Crystal; Symmetry; Theory; Result
Tl₂BaI₄; Cmmm; r²SCAN+rVV10 shifted to the HSE06 gap; "onset of direct absorption at 1 per μm 3.08 eV; computed onset above band gap 0.46 eV; onset of direct absorption at 10 per μm 3.69 eV; direct absorption at 589 nm 0.00 per μm; efficiency of an ideal solar cell 0.5 μm thick by direct absorption 4.0 %"
GePoO₄; I4₁/amd; r²SCAN shifted to the HSE06 gap + spin-orbit coupling; "refractive index at 589 nm (across c) 2.39; refractive index at 589 nm (along c) 2.42"
CrIr2O7; Cmmm; r²SCAN+rVV10; volume 11.0 Å³ per atom
RbTlThBr₆; P3̄1c; r²SCAN+rVV10; "electrons per atom (filled shells, Rb 4p) 6.0; band centre from the valence band top (filled shells, Rb 4p) -9.36 eV; electrons per atom (filled shells, Tl 6s) 2.0; band centre from the valence band top (filled shells, Tl 6s) -3.29 eV; electrons per atom (filled shells, Tl 6p) 0.7; electrons per atom (filled shells, Th 6d) 2.1"